Computed values

* MnP-type NiSi (Pnma), (111) surface: r²SCAN (remark: on (111), with the saddle 0.50 eV below the gas) energy barrier for dissociating gaseous H2 on the surface (r²SCAN) 0 eV